Computed values

NbSe4Y (I41/a) | r²SCAN (remark: doubtful) | direction-averaged optical dielectric constant: 10.31 | orientationally averaged refractive index in the long-wavelength limit: 3.210
CsH2I (Pmmn) | AM05 | direction-averaged optical dielectric constant: 2.758 | orientationally averaged refractive index in the long-wavelength limit: 1.661
YGe2TaO8 (I-4m2) | GGA-PBEsol | direction-averaged optical dielectric constant: 4.517 | orientationally averaged refractive index in the long-wavelength limit: 2.125 | extraordinary minus ordinary refractive index: 0.144
BiCdCl6K (P312) | EV93 | direction-averaged optical dielectric constant: 2.941 | orientationally averaged refractive index in the long-wavelength limit: 1.715 | extraordinary minus ordinary refractive index: -0.139